Computed values

According to PBEsol+DMFT, trigonal WHfNbO6 [P312] has an electronic specific heat coefficient of 30.834 mJ/(mol K²).